Crystal	Space group	Functional	Remark	Total spin moment per formula unit [μB]
Pb2Sc5Hf2N6	#194	r2SCAN+rVV10	-	0.00
Mg8V5O16	#1	r2SCAN+U	the magnetic order is undecided	0.00
Zr6Co16Si7 G phase	-	r2SCAN	-	0.00
CrCo2Se4	#12	r2SCAN	another spin order may be lower	4.00